We ran HSE06 hybrid DFT on KAgO<sub>2</sub> [C2/m] and found that its mean distance from the K site to its 6 nearest neighbours is 2.737 Å.